DFT results

Rb2InBr3 (space group C2/c); r2SCAN+rVV10; effective mass of holes in the b direction: 0.40 mₑ; hole band mass in a direction inclined at 10° to [001]: 14 mₑ
Rb2TaNbO6 (space group Fm-3m); r2SCAN; electron effective mass mn* (density of states): 1.9 mₑ; effective DOS Nc (T = 300 K): 6.7e+19 per cm³; energy separation to the next conduction band: 0.00 eV; hole effective mass mp*: 2.1 mₑ; density of states effective mass of holes: 7.7 mₑ; valence-band effective DOS at room temperature: 5.3e+20 per cm³
La3MgO (space group Pmmm); r2SCAN+rVV10; free-carrier plasma frequency: 3.59 eV; Fermi velocity vF (rms): 3.90 ×10⁵ m/s; bulk resistivity × electron mean free path: 15.7 ×10⁻¹⁶ Ω m²; plasma frequency along the direction where it is lowest: 3.20 eV; largest intraband plasma frequency: 4.05 eV; best-axis ρλ: 12.5 ×10⁻¹⁶ Ω m²
ZnAlGaSe3Te (space group P1); PBEsol+U; theoretical minimum vertical band gap: 1.630 eV
KGaP2S7 (space group C2); r2SCAN; electron effective mass mn* (density of states): 3.0 mₑ; effective DOS Nc (T = 300 K): 1.3e+20 per cm³; energy separation to the next conduction band: 0.66 eV; hole effective mass mp*: 2.1 mₑ; density of states effective mass of holes: 3.5 mₑ; valence-band effective DOS at room temperature: 1.6e+20 per cm³
Lu2Cu2O5 (space group Pna21); r2SCAN; fraction of the positive contribution to thermal expansion canceled by modes with negative Grüneisen parameters at room temperature (r2SCAN): 10 %; direction-averaged CLTE at room temperature (full QHA with r2SCAN): 5.2 ppm/°C; r2SCAN thermoelastic relaxation strength Δ at room temperature: 3.66 parts per thousand
LiRuO2 (space group Pnnm); r2SCAN; average interband ε₂ between 800 and 2500 nm: 12
BaNiSn2 (space group R-3m); r2SCAN; barium 5d density of states at the Fermi energy per eV per barium atom: 0.51; nickel 3d density of states at the Fermi energy per eV per nickel atom: 0.37; tin 5s density of states at the Fermi energy per eV per tin atom: 0.015; tin 5p density of states at the Fermi energy per eV per tin atom: 0.31
Ag2CuSiTe4 (space group I-4); r2SCAN+rVV10; real part of the relative permittivity at 633 nm: 7.0; optical dielectric constant (imaginary part, 633 nm): 4.0
La3BO3N2 (space group Pnma), CB electrons; HSE06 with spin–orbit coupling; maximum PF/τ at room temperature: 3.3 ×10¹⁰ W/(m K² s); maximum PF/τ at 600 K: 9.8 ×10¹⁰ W/(m K² s); maximum PF/τ at 900 K: 16 ×10¹⁰ W/(m K² s)
K2CuCl3 (space group Pnma), holes; HSE06 with spin–orbit coupling; maximum PF/τ at room temperature: 13 ×10¹⁰ W/(m K² s); maximum PF/τ at 600 K: 21 ×10¹⁰ W/(m K² s); maximum PF/τ at 900 K: 24 ×10¹⁰ W/(m K² s)
Ag2HgSnSe4 (space group Pmn21), Nd on Hg's site; HSE06 (remark: 4f levels left out); (+/0) charge transition level above the VBM: 0.47 eV; (+/0) charge transition level below the CBM: 0.00 eV